Calculated properties

orthorhombic YNiGaGe₂ (Cmmm) was studied in DFT (r2SCAN), where its interband ε2 at 0.5 eV equals 49, its interband ε2 at 0.75 eV equals 35, its interband ε2 at 1 eV equals 19, its interband ε2 at 1.25 eV equals 12, its interband ε2 at 1.5 eV equals 13 and its interband ε2 at 2 eV equals 20.